First-principles data

* W2Ge3Si (P4mm): r²SCAN cell volume V 87.84 Å³, number of atoms in the cell 6
* rock-salt AlSb (Fm-3m): GGA-PBE cell volume V (8 atoms) 192.5 Å³
* Ac4O4(PO4)Cl (Pmn21): r²SCAN cell volume V 501.5 Å³, number of formula units Z 2
* TaNi3 (P21/m, #11): r²SCAN cell volume V 192.0 Å³, number of formula units Z 4
* GaS (R3m, #160): r2SCAN+D3(BJ) cell volume V (hexagonal axes) 256.9 Å³, number of formula units Z 6
* BN (F-43m): r²SCAN cell volume V 47.17 Å³, number of atoms in the cell 8, volume per atom 5.897 Å³
* ZrIrIn (P-62m, #189): r2SCAN+rVV10 cell volume V (Z = 3) 168.1 Å³
* Zn3SSeTe (Imm2): r²SCAN cell volume V 281.3 Å³, number of atoms in the cell 12
* SiGe (Iba2): r²SCAN cell volume V 313.4 Å³, number of formula units Z 8, volume per atom 19.59 Å³
* NaSb (P21/c): r2SCAN+rVV10 cell volume V 466.9 Å³, number of formula units Z 8, volume per atom 29.18 Å³
* ScPb2TaS6 (Fm-3m, #225): GGA-PBEsol cell volume V (Z = 4) 907.0 Å³
* In3GaO6 (R3, #146): GGA-PBE cell volume V (hexagonal axes) 369.4 Å³, number of formula units Z 3
* Mg6SnAs (Amm2, #38): GGA-PBEsol cell volume V 352.0 Å³, number of atoms in the cell 16, volume per atom 22.00 Å³
* CsLiMgS2 (C2/m, #12): r2SCAN+rVV10 cell volume V (Z = 4) 493.6 Å³, volume per atom 24.68 Å³
* Mg14FeAlO16 (Pmmm): r2SCAN+U cell volume V 297.6 Å³, number of atoms in the cell 32
* Rh5IrZn6 (Cmmm): r²SCAN cell volume V (Z = 2) 320.2 Å³
* In4TeSeS2 (R3m, #160): PET-MAD-S 1.6+D3(BJ) (machine-learned potential) cell volume V (hexagonal axes) 698.3 Å³, number of atoms in the cell 24, volume per atom 29.10 Å³
* ZrSeS (P3m1): r2SCAN+rVV10 cell volume V 72.69 Å³, number of formula units Z 1
* Rh2Co8Ni (C2/m, #12): r²SCAN cell volume V 252.9 Å³, number of formula units Z 2
* In3Ga2P3Sb2 (R3m, #160): HSE cell volume V (hexagonal axes) 809.6 Å³, number of atoms in the cell 30
* LaGa6Pd (P4/mmm, #123): HISS cell volume V (8 atoms) 150.8 Å³, volume per atom 18.85 Å³
* MoB4 (Immm, #71): PET-OMat-S (machine-learned potential) cell volume V 85.58 Å³, number of formula units Z 2
* TlGaSeTe (R3m, #160): vdW-DF2 cell volume V (hexagonal axes) 857.2 Å³, number of atoms in the cell 24, volume per atom 35.72 Å³
* Ga6NSb5 (P3m1, #156): GGA-PBEsol cell volume V 309.0 Å³, number of formula units Z 1
* ScNb2Ru3 (P-3m1, #164): r²SCAN cell volume V (Z = 1) 94.98 Å³
* BaCa2CoF8 (P2/m, #10): r2SCAN+U cell volume V 171.0 Å³, number of formula units Z 1
* VO2(R): GGA-PBEsol cell volume V (6 atoms) 57.84 Å³
* L12 ZrPt3 (Pm-3m): r²SCAN cell volume V 65.07 Å³, number of formula units Z 1, volume per atom 16.27 Å³
* MgTiF6 (Fm-3m, #225): r²SCAN cell volume V (Z = 4) 452.4 Å³
* HgBiP (P3m1, #156): r2SCAN+rVV10 cell volume V 77.07 Å³, number of formula units Z 1
* Nb3Co2Cu (P-3m1, #164): r²SCAN cell volume V (6 atoms) 85.23 Å³
* Hf3Zr2WSi6C12 (P31m): PET-OMat-S (machine-learned potential) cell volume V 313.3 Å³, number of atoms in the cell 24